Cs2KAg2F7 (space group I4/mmm) | r²SCAN | energy above hull (E_hull) 26 meV atom⁻¹ | cohesive energy of the solid 3.38 eV/atom | density of states at the Fermi level 0.21 per eV per atom | γ_band 6.1 mJ/(mol K²) | density ρ 4.88 g/cm^3
monoclinic Sc5Ag (space group Cm, No. 8) | r²SCAN | energy above hull (E_hull) 62 meV atom⁻¹ | cohesive energy of the solid 3.87 eV/atom | density of states at the Fermi level 0.70 per eV per atom | γ_band 9.90 mJ/(mol K²) | density ρ 3.96 g/cm^3
orthorhombic La2TeS2 (space group Immm, No. 71) | r²SCAN+rVV10 | constant-volume heat capacity at 50 K 47.5 J/(mol K) | constant-volume heat capacity at 100 K 86.0 J/(mol K) | constant-volume heat capacity at 200 K 111.5 J/(mol K) | constant-volume heat capacity at 298 K 118.5 J/(mol K) | constant-volume heat capacity at 600 K 123.0 J/(mol K) | constant-volume heat capacity at 1000 K 124.0 J/(mol K)
rhombohedral SrCa2P (space group R-3m, No. 166) | r²SCAN+rVV10 | energy above hull (E_hull) 114 meV atom⁻¹ | cohesive energy of the solid 3.22 eV/atom | density of states at the Fermi level 0.34 per eV per atom | γ_band 3.16 mJ/(mol K²) | density ρ 2.09 g/cm^3
a-Zr0.58Al0.37Ti0.05O1.815 | r²SCAN+rVV10 (remark: a learned potential made the glass) | vibrational entropy (300 K) 2.02 k_B per atom | zero-point energy 76.1 meV atom⁻¹
rhombohedral La3Pd8Cu (space group R3m, No. 160) | r²SCAN | energy above hull (E_hull) 81 meV atom⁻¹ | cohesive energy of the solid 4.74 eV/atom | density of states at the Fermi level 0.33 per eV per atom | γ_band 9.2 mJ/(mol K²) | density ρ 9.61 g/cm^3
trigonal YSc3Ni8 (space group P3m1, No. 156) | r²SCAN | energy above hull (E_hull) 27 meV atom⁻¹ | cohesive energy of the solid 4.88 eV/atom | density of states at the Fermi level 0.69 per eV per atom | γ_band 19.4 mJ/(mol K²) | density ρ 6.92 g/cm^3
a-Ta0.54Nb0.46O2.5 | r²SCAN+rVV10 (remark: a learned potential made the glass; the cells have voids) | vibrational entropy (300 K) 2.42 k_B per atom | zero-point energy 71.7 meV atom⁻¹
trigonal ordered Zr0.75Ti0.25Bi (space group P3m1, No. 156) | PBEsol+DMFT | γ 2.944 mJ/(mol K²)
Au10In3 with antimony occupying 3 out of 6 indium sites | r²SCAN (remark: it fails the test of stability) | reaction volume change ΔV/V0 (elements → compound) -5.54 % | heat of formation (ΔH_form) -0.0235 eV/atom | E(compound) − E(competing phases) 0.053 eV/atom
tetragonal ordered CaHg0.5Zn0.5S2 (space group I-42m, No. 121) | a learned potential, harmonic, on a structure that the potential relaxed and DFT didn't | MLIP ratio of the top to the bottom of the first phonon gap (1 if gapless) 1.07 | zero-point vibrational energy (ZPVE) from a machine-learning interatomic potential 35.1 meV atom⁻¹ | S_vib (298 K, MLIP) 136.8 J/(mol K)
hexagonal Co2Ga2S5 (space group P63/mmc, No. 194) | PBEsol+DMFT | γ 59.274 mJ/(mol K²)